Sn₂Mn₂Sc [I4/mmm, #139] by DFT-r2SCAN => CIELAB lightness L* 75, CIE a* 0.00, b* 3, CIELAB chroma 3
GaCuOS [P2₁/c, #14], V_{O}, growth conditions giving the lowest defect formation energy by r²SCAN with HSE06 band edges => E_form at the VBM (q = 0) 2.00 eV, E_form at the VBM (q = -1) 3.22 eV, E_form at the VBM (q = -2) 4.80 eV
Ti₂PbO₆ [C2/m, #12], Tiᵢ by r²SCAN with HSE06 band edges (remark: further charges may be stable) => (+1/0) defect level below the bottom of the conduction band 0.01 eV
V₂Hf₃CN₄ [P3m1, #156], fixed Nb₃V₂CN₄ cell by optB86b-vdW => density of electronic states g(E) within roughly 0.2 eV on either side of the Fermi level 0.647 states/eV per atom, DOS spin polarization near EF -6.69 %
TiMnGa [P63/mmc] by DFT-r2SCAN => electronic DOS at the Fermi energy 0.36 per eV per atom
NiRh₆V₅ [Immm, #71], under uniaxial strain of -3% in the [100] direction by DFT-PBEsol => calculated E_gap 0.00 eV
NiBa₂H₆ [Cmce, #64] by DFT-r2SCAN => c-axis hole mass mh,c 0.98 mₑ, hole eff. mass (b direction) 0.98 mₑ
tin triphosphide (SnP₃) [R-3m, #166] by DFT-r2SCAN => √⟨u_c²⟩ of Sn at 298 K 0.100 Å, root-mean-square displacement of tin perpendicular to the c axis at 298 K 0.091 Å, √⟨u_c²⟩ of P at 298 K 0.108 Å, root-mean-square displacement of phosphorus perpendicular to the c axis at 298 K 0.088 Å
AgTlTeBr₆ [P312, #149] by r²SCAN+rVV10 => mean atoms-in-molecules (AIM) basin volume for Tl 32.4 Å^3, mean atoms-in-molecules (AIM) basin volume for Ag 20.1 Å^3, mean atoms-in-molecules (AIM) basin volume for Te 20.0 Å^3, mean atoms-in-molecules (AIM) basin volume for Br 38.3 Å^3
Cu2TaF8 [P-3m1] by r²SCAN+U => CIELAB lightness L* 26, CIE a* -2, b* -2, CIELAB chroma 3
Te₄As₃PI₄ [P3m1, #156], under uniaxial strain of +2.4% in the [1-100] direction by rVV10 => strain-induced change in total energy 2.727 meV/atom, σ_uniaxial (tensile > 0) 1.124 GPa
Ag₄Se₂O₃ [P2₁3, #198] by DFT-HSE06 => formation enthalpy -0.37 eV atom⁻¹